Ti(0001)/CsS(011) interface by r2SCAN+rVV10 with HSE06 band edges (remark: this method failed a lab check: a barrier's change between two metals on one substrate) => electron barrier 2.48 eV, hole barrier 0.220 eV
TiN(100)/SrHfO3(010) interface by r2SCAN+rVV10 with HSE06 band edges (remark: this method failed a lab check: a barrier's change between two metals on one substrate) => electron barrier 1.37 eV, hole barrier 4.37 eV
BeAu/AlN(0001) by r2SCAN with HSE06 band edges (remark: this method failed its lab check) => electron barrier 2.98 eV, hole barrier 2.63 eV
PdCu3(111)/Na2Te(111) interface by r2SCAN+rVV10 with HSE06 band edges (remark: this method failed a lab check: a barrier's change between two metals on one substrate) => electron barrier 0.806 eV, hole barrier 1.91 eV
monolayer WSe2 on Hf(0001) by r2SCAN+rVV10 with HSE06 band edges (remark: this method failed a lab check: a barrier's change between two contacts, against spectra) => electron barrier 0.737 eV, hole barrier 1.012 eV
Ca5Au3 on CdS(10-10) by r2SCAN with HSE06 band edges (remark: this method failed its lab check) => electron barrier -0.29 eV, hole barrier 2.46 eV
NbS2–ML MoS2 interface by r2SCAN+rVV10 with HSE06 band edges (remark: this method failed a lab check: a barrier's change between two contacts, against spectra) => electron barrier 1.72 eV, hole barrier 0.358 eV
IrGe(101)/cubic GeTe(111) interface by r2SCAN+rVV10 with HSE06 band edges (remark: this method failed a lab check: a barrier's change between two metals on one substrate) => electron barrier 0.08 eV, hole barrier 0.20 eV
ScRh3/AlN(0001) by r2SCAN with HSE06 band edges (remark: this method failed its lab check) => electron barrier 3.09 eV, hole barrier 2.52 eV
monolayer SnO on NiSi2(110) by r2SCAN+rVV10 with HSE06 band edges (remark: this method failed a lab check: a barrier's change between two contacts, against spectra) => electron barrier 1.533 eV, hole barrier 2.455 eV
Fe(110)/BP(110) interface, fit 2 by r2SCAN+rVV10 with HSE06 band edges (remark: this method failed a lab check: a barrier's change between two metals on one substrate) => electron barrier 1.10 eV, hole barrier 0.854 eV
LaZn/InAlAs2(110) by r2SCAN with HSE06 band edges (remark: this method failed its lab check) => electron barrier 0.33 eV, hole barrier 1.03 eV